rhombohedral Mg3MoO6 in #148 was studied in DFT (r2SCAN), where its electron self-trapping energy equals 0.69 eV, its energy of the self-trapped electron level below the conduction band edge equals 1.66 eV and its self-trapping energy EST of an electron polaron on a metal or metalloid atom equals 0.69 eV.